Q: What does HSE06 give for a (101)-oriented film of Ta$_{4}$FeRh (approximately 8 Å thick, with Ru on the outermost Fe sites) (remark: doubtful: this k-mesh is coarse for a metal)?
A: The WF is 4.51 eV.

Task: estimate the PBEsol result for tetragonal CrNi$_{6}$Sb (P4/mmm, No. 123) (+1.6% axial strain in the [110] direction).
Answer: lattice parameter a 3.627 Å, lattice parameter c 7.080 Å, ρ$_{calc}$ 9.377 g/cm3, average distance from each atom to its closest neighbor 2.480 Å, min. Sb–1NN distance 2.543 Å and longest Sb–neighbour distance in the first coordination sphere 2.612 Å

Task: estimate the HSE06 result for the (110) surface of tetragonal Sc$_{3}$ZnAl$_{2}$ (P4/mmm, No. 123) (7.0 Å thick layer).
Answer: calculated E$_{gap}$ 0.00 eV

Task: estimate the r2SCAN+rVV10 result for hexagonal Rb$_{2}$Mo$_{3}$As$_{3}$ (P-6m2, No. 187).
Answer: electronic DOS at the Fermi energy 0.35 per eV per atom

Task: estimate the r2SCAN+rVV10 result for the (112) surface of tetragonal Sc$_{4}$AuGa$_{3}$ (P4/mmm, No. 123).
Answer: surface formation energy 1.52 J/m2

Task: estimate the r²SCAN result for tetragonal Ca$_{2}$CuAu$_{7}$ (P-4m2, No. 115).
Answer: σ$_{abs}$/V for a small spherical nanoparticle in water at λ = 400–700 nm 25 μm²/μm³ and σ$_{abs}$/V for a small spherical nanoparticle in water at λ = 700–1350 nm 6.4 μm²/μm³

Task: estimate the r²SCAN result for orthorhombic SrAgIn$_{3}$ (Cmcm, No. 63).
Answer: main component V$_{zz}$ of the EFG tensor at Sr 2.73 ×10²¹ V/m², EFG asymmetry parameter η at the Sr site 0.02, unsigned quadrupole coupling constant (QCC) of Sr 20.1 MHz, Sr NQR frequency ν$_{NQR}$ (highest line) 3.35 MHz, main component V$_{zz}$ of the EFG tensor at Ag -4.78 ×10²¹ V/m² and EFG asymmetry parameter η at the Ag site 0.29

Q: What does r²SCAN give for neodymium cobalt boride (NdCo2B2) (P2_1/c)?
A: The ρ$_{calc}$ is 7.56 g/cm3.

Q: What does HSE06 give for SrLaCuSe2S (Cmcm)?
A: The ε$_{∞}$ is 6.22, the refr. index is 2.49, the optical anisotropy Δn is 0.127, the sub-bandgap reflectance is 0.183 and the electronic polarisability is 22.6 Å³ per formula unit.

Q: What does LDA give for Rb2MgI4 (I4/mmm) (remark: doubtful: it includes the strain energy of another functional's geometry)?
A: The ΔE$_{f}$ is -1.57 eV/atom.

Task: estimate the HSE06 result for the (10-10) surface of hexagonal BaReH$_{9}$ (barium nonahydridorhenate) (P6$_{3}$/mmc, No. 194) (H termination above 4 H, Re and 2 H, from the bulk band edges).
Answer: surface electron affinity (EA) 3.16 eV

Task: estimate the r2SCAN with HSE06 band edges result for the point defect C$_\text{O}$ in hexagonal yttrium oxide (P-3m1, No. 164) (Wyckoff position 1a (0, 0, 0)) (remark: further charges may be stable).
Answer: ZPL (e⁻ capture at q = 0) 3.01 eV, relaxation energy for electron capture in charge state 0 0.92 eV, mean phonon energy ħω for electron capture at q = 0 52 meV, Huang–Rhys factor S (lower bound, electron capture, q = 0) 17.7, classical barrier for nonradiative electron capture in the 0 charge state 1.19 eV and PL peak position for radiative electron capture by the 0 charge state 2.09 eV

Task: estimate the r²SCAN result for Hf5Fe4Ga (P4/mmm) (remark: doubtful).
Answer: ΔE$_{f}$ -0.20 eV/atom

Q: What does PBEsol give for tetragonal MgAg$_{2}$SnS$_{4}$ (I-42m, No. 121)?
A: The hole effective mass (harmonic mean over directions) is 0.277 m_0.

Task: estimate the r²SCAN result for Li2MoO4 (R-3).
Answer: average Bader charge of Li 0.90 e, average Bader charge of Mo 2.73 e and average Bader charge of O -1.14 e

Task: estimate the r2SCAN+rVV10 result for orthorhombic BiSb$_{2}$Se$_{4}$ (Cmcm, No. 63).
Answer: σ$_{abs}$/V for a small spherical nanoparticle in water at λ = 400–700 nm 11 μm²/μm³ and σ$_{abs}$/V for a small spherical nanoparticle in water at λ = 700–1350 nm 4.2 μm²/μm³

Task: estimate the phonons alone in r2SCAN, at 300 K result for ScTi2B4C (R-3m).
Answer: electron mean free path λ at room temperature (r2SCAN) 15.4 nm

Task: estimate the r²SCAN result for La2Cu2Si (C2/m).
Answer: average Bader charge of La 1.35 e, average Bader charge of Cu -0.82 e and average Bader charge of Si -1.07 e

Task: estimate the r2SCAN+rVV10, against HSE06's band edges result for the point defect N$_\text{i}$ in rhombohedral Sb$_{2}$SiTe$_{4}$ (R-3m, No. 166).
Answer: depth of the deepest CTL from the closest band edge 0.17 eV

Task: estimate the HSE06 with spin–orbit coupling result for n-type carriers in rubidium thorium fluoride (Rb2ThF6) (P-62m).
Answer: peak thermoelectric power factor per relaxation time at room temperature 3.4 ×10¹⁰ W/(m K² s), peak thermoelectric power factor per relaxation time at 600 K 7.8 ×10¹⁰ W/(m K² s) and peak thermoelectric power factor per relaxation time at 900 K 10 ×10¹⁰ W/(m K² s)

Q: What does r²SCAN give for the (210) surface of rock-salt magnesium sulfide (half a layer of MgS termination above MgS)?
A: The unoccupied surface-state position below the conduction band edge is 0.25 eV and the tensile surface stress τ averaged over in-plane directions is 1.0 N/m.

Q: What does r2SCAN+rVV10 give for orthorhombic Y$_{5}$CoTe$_{2}$ (Pnma, No. 62)?
A: The Fermi-level DOS projected onto Y 4d orbitals (per eV per Y atom) is 0.72, the Fermi-level DOS projected onto Co 3d orbitals (per eV per Co atom) is 0.33, the Fermi-level DOS projected onto Te 5s orbitals (per eV per Te atom) is 0.011 and the Fermi-level DOS projected onto Te 5p orbitals (per eV per Te atom) is 0.064.

Q: What does HSE06 give for a vacancy of O next to a vacancy of Ti in rutile TiO2 (P42/mnm) (remark: sensitive to the host's soft mode; the host may rearrange around v_O–v_Ti(+2); a lower state of v_O–v_Ti(+2) may be missing; shallow levels aren't counted)?
A: The maximum stable charge is 2 e.

Q: What does r²SCAN give for monoclinic SrPd$_{2}$Al$_{8}$ (C2/m, No. 12)?
A: The electronic DOS at the Fermi energy is 0.26 per eV per atom.